We ran PET-OMat-S (machine-learned potential) on CoPd (space group C2/m) and found that its volume of the unit cell (8 atoms) is 106.6 Å³.
When Hg₂SeTe (space group P3m1) is calculated with r2SCAN meta-GGA, the volume of the unit cell is 130.8 Å³ and the number of formula units Z is 1.
When zinc-blende SiGe is calculated with HSE06 hybrid DFT, the volume of the unit cell is 170.7 Å³, the number of formula units Z is 4 and the volume per atom is 21.34 Å³.
We ran HSE06 hybrid DFT on LaZrCu2Sb2 (space group P-3m1) and found that its volume of the unit cell is 130.4 Å³, its number of atoms in the cell is 6 and its volume per atom is 21.73 Å³.
We ran HISS on ZrNi₆Al (space group P4/mmm) and found that its volume of the unit cell (8 atoms) is 93.37 Å³.
We ran r2SCAN meta-GGA on TaWN₂ (space group P-6m2) and found that its volume of the unit cell is 41.88 Å³ and its number of formula units Z is 1.
We ran HSE06+D3 on H₈TiP₂F₆ (space group P-3m1) and found that its volume of the unit cell is 186.2 Å³, its number of atoms in the cell is 17 and its volume per atom is 10.95 Å³.
When Sr₄CuGa₃ (space group Pmm2) is calculated with r2SCAN meta-GGA, the volume of the unit cell is 243.9 Å³ and the number of formula units Z is 1.